MACE-MPA-0 (machine-learned potential) run on RhCo4 in I4/mmm, No. 139 finished: unit-cell volume = 117.2 Å³, number of atoms in the cell = 10
MACE-MPA-0+D3(BJ) (machine-learned potential) run on Zr3SnO8 in I-42m, No. 121 finished: unit-cell volume (Z = 2) = 278.8 Å³, volume per atom = 11.62 Å³